First-principles data

crystal, space group, theory, result
C26H38N6S2, "P-1, no. 2", r2SCAN+rVV10, minimum H–N interatomic distance 1.02 Å; minimum C–H interatomic distance 1.08 Å; minimum C–N interatomic distance 1.34 Å; C–C nearest-neighbor distance 1.39 Å; minimum C–S interatomic distance 1.70 Å
Li3Pa3ZrSe8, "R-3m, no. 166", r2SCAN, Pa 6d PDOS at EF (states/eV/Pa atom) 0.60; Pa 5f PDOS at EF (states/eV/Pa atom) 1.34; Zr 4d PDOS at EF (states/eV/Zr atom) 0.83; Se 4p PDOS at EF (states/eV/Se atom) 0.058